Computed values

Na$_{2}$AgAsSe$_{4}$ (space group No. 82) was studied in r²SCAN+rVV10, where its mean Bader basin volume (Na) equals 10.8 Å³, its mean Bader basin volume (Ag) equals 24.5 Å³, its mean Bader basin volume (As) equals 17.4 Å³ and its mean Bader basin volume (Se) equals 35.8 Å³. MnP$_{2}$O$_{7}$ (space group No. 2) was studied in r²SCAN+U, where its mean Bader basin volume (Mn) equals 6.5 Å³, its mean Bader basin volume (P) equals 2.8 Å³ and its mean Bader basin volume (O) equals 14.6 Å³. CsTlHg$_{2}$Cl$_{6}$ (space group No. 15) was studied in r²SCAN+rVV10, where its mean Bader basin volume (Cs) equals 36.8 Å³, its mean Bader basin volume (Tl) equals 29.9 Å³, its mean Bader basin volume (Hg) equals 23.6 Å³ and its mean Bader basin volume (Cl) equals 31.9 Å³. RbKS (space group No. 62) was studied in r²SCAN+rVV10, where its mean Bader basin volume (Rb) equals 30.1 Å³, its mean Bader basin volume (K) equals 21.7 Å³ and its mean Bader basin volume (S) equals 43.1 Å³. Within r²SCAN+rVV10, C12H9ClN4O3 (space group Cc) is found to have a mean Bader basin volume (C) of 9.9 Å³, a mean Bader basin volume (H) of 5.3 Å³, a mean Bader basin volume (O) of 16.9 Å³, a mean Bader basin volume (N) of 11.8 Å³ and a mean Bader basin volume (Cl) of 31.1 Å³. Within r²SCAN+rVV10, AgI (space group No. 186) is found to have a mean Bader basin volume (Ag) of 21.6 Å³ and a mean Bader basin volume (I) of 41.8 Å³. KTlAg$_{2}$Br$_{6}$ (space group No. 146) was studied in r²SCAN+rVV10, where its mean Bader basin volume (K) equals 21.3 Å³, its mean Bader basin volume (Tl) equals 20.1 Å³, its mean Bader basin volume (Ag) equals 20.2 Å³ and its mean Bader basin volume (Br) equals 35.9 Å³. Within DFT (r2SCAN), Zr4CuC2N (space group R-3m) is found to have a mean Bader basin volume (Zr) of 12.5 Å³, a mean Bader basin volume (Cu) of 21.3 Å³, a mean Bader basin volume (C) of 14.4 Å³ and a mean Bader basin volume (N) of 13.3 Å³.